At the vdW-DF-cx level, SbS (P-3m1) shows a conventional cell volume of 298.2 Å³ and a number of atoms in the cell of 12.

According to MACE-MPA-0 (machine-learned potential), Rb<sub>2</sub>LiBi (Cmcm) has a conventional cell volume (Z = 4) of 670.3 Å³.

At the PET-MAD-S 1.6 (machine-learned potential) level, Ta<sub>3</sub>Pt<sub>4</sub>Cu (Pmmm) shows a conventional cell volume of 124.5 Å³ and a number of formula units Z of 1.

According to PET-OMat-S (machine-learned potential), CsBe2I5 (C2) has a conventional cell volume of 656.6 Å³ and a number of atoms in the cell of 16.

At the PBEsol level, Li<sub>3</sub>AlGa<sub>2</sub>O<sub>6</sub> (C2/m) shows a conventional cell volume (Z = 2) of 206.0 Å³ and a volume per atom of 8.582 Å³.

At the r2SCAN level, ScMn6Ga6 (Imm2) shows a conventional cell volume of 395.7 Å³, a number of atoms in the cell of 26 and a volume per atom of 15.22 Å³.

According to r²SCAN+rVV10, AgCuCdSiSe<sub>4</sub> (I-4) has a conventional cell volume (16 atoms) of 377.3 Å³.

At the r2SCAN level, TiZnBi (I4/mmm) shows a conventional cell volume (12 atoms) of 244.7 Å³.